When niobium triselenide (No. 11) is calculated with revPBE (remark: it relaxed far from the starting structure), the unit-cell volume is 706.6 Å³ and the number of atoms in the cell is 24. When GaCr5Se8 (No. 12) is calculated with DFT (r2SCAN), the volume of the conventional unit cell is 600.3 Å³ and the number of formula units Z is 2. We ran MACE-MPA-0 (machine-learned potential) on LaYTa2O8 (No. 82) and found that its conventional cell volume is 326.9 Å³ and its number of atoms in the cell is 24. We ran DFT (r2SCAN) on TiSn2GeO6 (No. 160) and found that its unit cell volume (hexagonal axes) is 359.4 Å³, its number of atoms in the cell is 30 and its volume per atom is 11.98 Å³. When Se2S (No. 4) is calculated with rev-vdW-DF2 (remark: doubtful: it relaxed to a cell whose proportions differ from the given one's by over 8%), the volume of the conventional unit cell is 154.0 Å³, the number of atoms in the cell is 6 and the volume per atom is 25.67 Å³. We ran DFT (PBEsol) on MgSn4SeTe4 (No. 107) and found that its unit-cell volume is 584.2 Å³ and its number of formula units Z is 2. When geikielite (magnesium metatitanate) is calculated with r2SCAN+U, the cell volume V (hexagonal axes, 30 atoms) is 307.8 Å³ and the volume per atom is 10.26 Å³. We ran DFT (r2SCAN) on MgSnSb2 (I-42d) and found that its unit cell volume is 556.2 Å³ and its number of atoms in the cell is 16. We ran GFN1-xTB (tight binding) on Ga4NAs3 (No. 65) and found that its volume of the conventional unit cell is 276.0 Å³ and its number of atoms in the cell is 16. We ran rev-vdW-DF2 on LiScS2 (No. 164) and found that its unit-cell volume is 71.13 Å³ and its number of atoms in the cell is 4. When Cs3BAs2 (No. 15) is calculated with r2SCAN+rVV10, the volume of the conventional unit cell is 954.0 Å³ and the number of formula units Z is 4. When ordered Cd0.5Zn0.5S0.25Se0.75 (No. 38) is calculated with r2SCAN-L, the unit cell volume is 400.6 Å³ and the number of atoms in the cell is 16. We ran DFT (r2SCAN) on Hg3ZnS4 (No. 160) and found that its cell volume (hexagonal axes) is 583.6 Å³, its number of formula units Z is 3 and its volume per atom is 24.32 Å³. When Cr2Au3Cu (No. 123) is calculated with DFT (r2SCAN) (remark: not the ground state), the cell volume (Z = 1) is 96.27 Å³. We ran r2SCAN+rVV10 on Hg5Cd12GeSe6S12 (P1) and found that its cell volume V (36 atoms) is 935.6 Å³ and its volume per atom is 25.99 Å³. When C4H7O2N (No. 4) is calculated with r2SCAN+rVV10, the unit-cell volume is 227.9 Å³ and the number of formula units Z is 2. When BeAgAuGeS4 (No. 82) is calculated with CAM-B3LYP+SOC, the volume of the unit cell (16 atoms) is 319.6 Å³. When Lu2MoO4(SeO3)2 (No. 2) is calculated with DFT (r2SCAN), the conventional cell volume is 388.8 Å³ and the number of atoms in the cell is 30. When Ti2NbAlC (No. 123) is calculated with DFT (r2SCAN), the cell volume is 74.20 Å³ and the number of atoms in the cell is 5. When MgCdTe2 (R3m) is calculated with PET-OMat-S (machine-learned potential), the cell volume V (hexagonal axes) is 425.1 Å³, the number of formula units Z is 3 and the volume per atom is 35.43 Å³. When Pd2Ga3 (No. 164) is calculated with hybrid DFT (HSE06), the conventional cell volume (5 atoms) is 81.26 Å³. When Rb3GeTe3 (No. 12) is calculated with DFT (PBE), the cell volume V is 1221 Å³, the number of formula units Z is 4 and the volume per atom is 43.59 Å³. When boron nitride (No. 160) is calculated with vdW-DF-cx, the volume of the conventional unit cell (hexagonal axes) is 178.2 Å³, the number of formula units Z is 15 and the volume per atom is 5.940 Å³. We ran WC on MgYZnGe2 (No. 156) and found that its unit cell volume is 104.8 Å³ and its number of atoms in the cell is 5.